Computed values

MgBa2SeO6 [Fm-3m]; r2SCAN + SOC; carrier concentration n = p in the undoped material at 900 K 1.5e+16 cm^-3
InIrLi2 [F-43m]; HSE06 + SOC; carrier concentration n = p in the undoped material at 300 K 7.6e+21 cm^-3; carrier concentration n = p in the undoped material at 600 K 7.6e+21 cm^-3; carrier concentration n = p in the undoped material at 900 K 7.6e+21 cm^-3
Ag2SiTe3 [Cmc21]; r2SCAN + SOC (remark: The undoped crystal's own electrons and holes change the coefficient by 10 μV/K or more up to 10¹⁹ per cm³ at 900 K, and the second set's often at heavier doping and lower temperature too. Those values hang on the gap, and on giving electrons and holes the same relaxation time. r2SCAN usually makes a gap too narrow. HSE06 gives these bands a gap of 1.12 eV); carrier concentration n = p in the undoped material at 600 K 3.4e+16 cm^-3; carrier concentration n = p in the undoped material at 900 K 1.2e+18 cm^-3
AlTa3C2 [P6_3/mmc]; r2SCAN + SOC (remark: The undoped crystal's own electrons and holes change the coefficient by 10 μV/K or more up to 10²⁰ per cm³ at 300 K, up to 10²¹ at 600 K and up to 10²¹ at 900 K, and the second set's often at heavier doping and lower temperature too. Those values, of which some even have their sign reversed, hang on the overlap, and on giving electrons and holes the same relaxation time. r2SCAN can close a real gap. HSE06 gives these bands no gap); carrier concentration n = p in the undoped material at 300 K 1.3e+20 cm^-3; carrier concentration n = p in the undoped material at 600 K 2.1e+20 cm^-3; carrier concentration n = p in the undoped material at 900 K 3.7e+20 cm^-3
ZnYGe [P6_3/mmc]; r2SCAN + SOC (remark: The undoped crystal's own electrons and holes change the coefficient by 10 μV/K or more up to 10²¹ per cm³ at 300 K, up to 10²¹ at 600 K and up to 10²¹ at 900 K, and the second set's often at heavier doping and lower temperature too. Those values, of which some even have their sign reversed, hang on the overlap, and on giving electrons and holes the same relaxation time. r2SCAN can close a real gap. HSE06 gives these bands no gap); carrier concentration n = p in the undoped material at 300 K 1.2e+21 cm^-3; carrier concentration n = p in the undoped material at 600 K 1.3e+21 cm^-3; carrier concentration n = p in the undoped material at 900 K 1.3e+21 cm^-3
BeZnTe2 [P-4m2]; r2SCAN + SOC; carrier concentration n = p in the undoped material at 900 K 4.5e+14 cm^-3
AlGaTe3 [Cc]; HSE06 + SOC; carrier concentration n = p in the undoped material at 600 K 2e+14 cm^-3; carrier concentration n = p in the undoped material at 900 K 2.4e+16 cm^-3
CuYBaTeSe2 [Cmcm]; HSE06 + SOC; carrier concentration n = p in the undoped material at 600 K 9.8e+13 cm^-3; carrier concentration n = p in the undoped material at 900 K 1.4e+16 cm^-3
MoSeS [P-6m2]; r2SCAN + SOC (remark: The undoped crystal's own electrons and holes change the coefficient by 10 μV/K or more up to 10¹⁸ per cm³ at 600 K and up to 10¹⁹ at 900 K, and the second set's often at heavier doping and lower temperature too. Those values hang on the gap, and on giving electrons and holes the same relaxation time. r2SCAN usually makes a gap too narrow. HSE06 gives these bands a gap of 0.97 eV); carrier concentration n = p in the undoped material at 600 K 2e+17 cm^-3; carrier concentration n = p in the undoped material at 900 K 3.1e+18 cm^-3
luzonite-type In0.25Ga0.75As; HSE06 + SOC; carrier concentration n = p in the undoped material at 600 K 1.2e+15 cm^-3; carrier concentration n = p in the undoped material at 900 K 4.5e+16 cm^-3
HgZnSe2 [Pna21]; r2SCAN + SOC (remark: The undoped crystal's own electrons and holes change the coefficient by 10 μV/K or more up to 10¹⁸ per cm³ at 600 K and up to 10¹⁹ at 900 K, and the second set's often at heavier doping and lower temperature too. Those values, of which some even have their sign reversed, hang on the gap, and on giving electrons and holes the same relaxation time. r2SCAN usually makes a gap too narrow. HSE06 gives these bands a gap of 0.97 eV); carrier concentration n = p in the undoped material at 300 K 3.4e+14 cm^-3; carrier concentration n = p in the undoped material at 600 K 1e+17 cm^-3; carrier concentration n = p in the undoped material at 900 K 9.1e+17 cm^-3
Ag3AsS4 [Pmn2_1]; HSE06 + SOC; carrier concentration n = p in the undoped material at 900 K 3.4e+15 cm^-3
GeS [P4/nmm]; r2SCAN + SOC (remark: The undoped crystal's own electrons and holes change the coefficient by 10 μV/K or more up to 10¹⁸ per cm³ at 900 K, and the second set's often at heavier doping and lower temperature too. Those values hang on the gap, and on giving electrons and holes the same relaxation time. r2SCAN usually makes a gap too narrow. HSE06 gives these bands a gap of 1.13 eV); carrier concentration n = p in the undoped material at 600 K 1.6e+16 cm^-3; carrier concentration n = p in the undoped material at 900 K 6.7e+17 cm^-3
CuLaS2 [P2_1/c]; r2SCAN + SOC; carrier concentration n = p in the undoped material at 900 K 9.4e+15 cm^-3
Mg2BaSi2 [I4/mmm]; r2SCAN + SOC (remark: The undoped crystal's own electrons and holes change the coefficient by 10 μV/K or more up to 10²¹ per cm³ at 300 K, up to 10²¹ at 600 K and up to 10²¹ at 900 K, and the second set's often at heavier doping and lower temperature too. Those values, of which some even have their sign reversed, hang on the overlap, and on giving electrons and holes the same relaxation time. r2SCAN can close a real gap. HSE06 gives these bands no gap); carrier concentration n = p in the undoped material at 300 K 4.1e+20 cm^-3; carrier concentration n = p in the undoped material at 600 K 4.6e+20 cm^-3; carrier concentration n = p in the undoped material at 900 K 5.7e+20 cm^-3
ZrSe5 [Cmcm]; HSE06 + SOC; carrier concentration n = p in the undoped material at 300 K 2.4e+17 cm^-3; carrier concentration n = p in the undoped material at 600 K 4.4e+18 cm^-3; carrier concentration n = p in the undoped material at 900 K 1.5e+19 cm^-3
TbH3 [P-3c1]; HSE06; carrier concentration n = p in the undoped material at 300 K 3.2e+16 cm^-3; carrier concentration n = p in the undoped material at 600 K 1.2e+18 cm^-3; carrier concentration n = p in the undoped material at 900 K 5.1e+18 cm^-3
ordered W0.5Mo0.5S2 [Cmm2]; HSE06 + SOC; carrier concentration n = p in the undoped material at 900 K 1.2e+16 cm^-3
cubic ScH3; r2SCAN + SOC (remark: The undoped crystal's own electrons and holes change the coefficient by 10 μV/K or more up to 10²¹ per cm³ at 300 K, up to 10²¹ at 600 K and up to 10²¹ at 900 K, and the second set's often at heavier doping and lower temperature too. Those values, of which some even have their sign reversed, hang on the overlap, and on giving electrons and holes the same relaxation time. r2SCAN can close a real gap. HSE06 gives these bands no gap); carrier concentration n = p in the undoped material at 300 K 1.5e+21 cm^-3; carrier concentration n = p in the undoped material at 600 K 1.6e+21 cm^-3; carrier concentration n = p in the undoped material at 900 K 1.8e+21 cm^-3
orthorhombic SrPbO3 [Pnma]; HSE06 + SOC; carrier concentration n = p in the undoped material at 900 K 2.7e+16 cm^-3
W2Ca3N6 [I4/mmm]; HSE06 + SOC; carrier concentration n = p in the undoped material at 300 K 4.9e+20 cm^-3; carrier concentration n = p in the undoped material at 600 K 5e+20 cm^-3; carrier concentration n = p in the undoped material at 900 K 5.2e+20 cm^-3
Ba2HfS4 [I4/mmm]; HSE06 + SOC; carrier concentration n = p in the undoped material at 900 K 7.1e+15 cm^-3
Mg2BaLi2Si2 [R-3m]; r2SCAN + SOC (remark: The undoped crystal's own electrons and holes change the coefficient by 10 μV/K or more up to 10²⁰ per cm³ at 300 K, up to 10²⁰ at 600 K and up to 10²⁰ at 900 K, and the second set's often at heavier doping and lower temperature too. Those values, of which some even have their sign reversed, hang on the overlap, and on giving electrons and holes the same relaxation time. r2SCAN can close a real gap. HSE06 gives these bands no gap); carrier concentration n = p in the undoped material at 300 K 6.8e+19 cm^-3; carrier concentration n = p in the undoped material at 600 K 1.1e+20 cm^-3; carrier concentration n = p in the undoped material at 900 K 1.7e+20 cm^-3
InAuO2 [R-3m]; HSE06 + SOC; carrier concentration n = p in the undoped material at 600 K 1.1e+16 cm^-3; carrier concentration n = p in the undoped material at 900 K 4.7e+17 cm^-3